Computed values

Q: What does DFT (LDA) give for C54 RuAl$_{2}$ ([010] axis strained uniaxially by -0.75%)?
A: The lowest optical phonon at the zone centre (negative if imaginary) is 134.1 cm⁻¹.

Task: estimate the r2SCAN+rVV10 result for PdAuBi$_{4}$ [P2$_{1}$/c].
Answer: states at Fermi level with spin-orbit coupling 0.48 per eV per atom

Task: estimate the r2SCAN+rVV10 result for CuAlCl$_{5}$ [C2/c].
Answer: electron density of states mass 6.8 m_e, effective density of conduction states at 300 K 4.5e+20 per cm³, distance to the next conduction band of its spin 0.00 eV, hole mass 3.7 m_e, hole density of states mass 4.4 m_e and effective density of valence states at 300 K 2.3e+20 per cm³

Task: estimate the r2SCAN+rVV10 result for CaHfSb$_{2}$ [R$\bar{3}$m].
Answer: shear modulus 36.9 GPa, Young's modulus 92.4 GPa, Poisson ratio 0.25, density 6.95 g/cm³, hydrostatic bulk modulus 62.0 GPa and universal anisotropy index 1.4

Task: estimate the DFT-r2SCAN result for europium(II) thiocyanate (Eu(SCN)$_{2}$) [C2/c].
Answer: elastic constant (C46) -6.3 GPa

Task: estimate the r2SCAN+rVV10 result for BiScTe3 [R3m] (at 600 K).
Answer: cubic forces at classical thermal displacements percent of harmonic 29, four phonon percent of heat carrying phonons scattering 13 and tunnelling percent of conductivity 7

Task: estimate the DFT-r2SCAN result for Y2AlBN4 [P-6m2].
Answer: volume 14.5 Å³ per atom

Task: estimate the r2SCAN+rVV10 result for the (101) surface of Tl3SiTe3 [P-1].
Answer: surface energy 0.26 J/m²

Task: estimate the r2SCAN+U and HSE06 result for Mg2MnO6W [R3].
Answer: largest shear thickness coupling k2 11.4 %, largest clamped film e31f 1.18 C/m² and largest harvesting figure 9.5 GPa

Q: What does DFT-r2SCAN give for K$_{3}$EuGe$_{3}$O$_{8}$(OH)$_{2}$ [Pnma]?
A: The hole mass (along c) is 7.3 m_e and the hole mass (along a) is 9.1 m_e.

Task: estimate the r2SCAN with HSE06 band edges result for N replacing O (NO) in lead tellurite (PbTeO$_{3}$) [P4$_{1}$] (Wyckoff site 4a, (x, y, z) = (0.06, 0.88, 0.95), atomic chemical potentials minimizing the defect formation energy).
Answer: formation energy with Fermi level at valence band top (charge +3) 0.12 eV, formation energy with Fermi level at valence band top (charge +2) 0.81 eV, formation energy with Fermi level at valence band top (charge 0) 3.78 eV and formation energy with Fermi level at valence band top (charge -1) 5.12 eV

Q: What does DFT-r2SCAN give for scheelite-type praseodymium(III) arsenate (calculated at 300 K)?
A: The frequency below which heat is carried (50%) is 71 cm-1 and the frequency below which heat is carried (90%) is 181 cm-1.

Q: What does r2SCAN with HSE06's shift give for a-Sn$_{6}$Ge$_{28}$Se$_{66}$ (remark: a learned potential made the glass; this method failed a lab check: Tauc gap, between like materials)?
A: The theoretical Tauc gap is 1.450 eV.

Q: What does DFT-r2SCAN give for Y$_{2}$Pt$_{4}$GaGe$_{3}$ [P$\bar{4}$m2]?
A: The unscreened plasma energy of free electrons is 4.70 eV, the least unscreened plasma energy over polarisations is 3.37 eV, the lowest plasmon is 15.82 eV, the plasmonic quality −ε1/ε2 at 633 nm is 0.35, the sunlight absorbed by an opaque piece is 41 % and the daylight through a 10 nm film is 40 %.

Task: estimate the r2SCAN+rVV10 result for bct In(110) on top of D88 Ti$_{5}$Si$_{3}$(10$\bar{1}$0).
Answer: work of separation 2.67 J/m², shortest distance across 2.69 Å and contact potential 0.47 eV

Task: estimate the DFT-r2SCAN result for LaCu2Sn2 [P4/nmm].
Answer: energy of formation -0.50 eV per atom

Task: estimate the DFT-r2SCAN result for potassium hexafluorostannate(IV) (K$_{2}$SnF$_{6}$) [P$\bar{3}$m1].
Answer: mean electron mass 0.71 electron masses

Task: estimate the HSE06+BSE result for PbNb2O6 [C2/m].
Answer: binding energy of the lowest direct exciton 0.466 eV, energy of the lowest bright exciton 3.533 eV and refractive index at 589 nm with excitons 2.312
In the lab, PbNb2O6 (changbaiite, R3m) shows a refractive index of 2.476 (at 589 nm, along c).

Task: estimate the r2SCAN+D4 result for EuAuSb [P6$_{3}$/mmc].
Answer: lattice constant a 4.687 Å and lattice constant c 8.355 Å
When it is measured, a = 4.669, c = 8.486 Å (Ni2In type, powder, X-ray diffraction).

Q: What does DFT-r2SCAN give for Fe3Pd4 [C2/m]?
A: The log moment slope with log volume is 0.30 and the hydrostatic bulk modulus is 174 GPa.

Task: estimate the DFT-r2SCAN result for β-hafnium oxide phosphate.
Answer: highest phonon frequency 1302 cm-1, mean phonon frequency 481 cm-1, Debye temperature of the mean phonon frequency 922 K, widest phonon gap 97 cm-1, zero point energy 89.4 meV/atom and isochoric specific heat at 298 K 0.382 J/(g K)

Task: estimate the DFT-PBEsol result for Ag$_{2}$HgSiSTe$_{3}$ [Cm].
Answer: volume 28.2 Å³ per atom

Q: What does DFT-r2SCAN give for ZrWGe [Pnma]?
A: The states at the Fermi level per eV per atom of its element (Zr 4d) is 0.51, the states at the Fermi level per eV per atom of its element (W 5d) is 0.49, the states at the Fermi level per eV per atom of its element (Ge 4s) is 0.007 and the states at the Fermi level per eV per atom of its element (Ge 4p) is 0.078.

Task: estimate the DFT-r2SCAN result for CoGaO3 [C2/m].
Answer: bulk modulus 195 GPa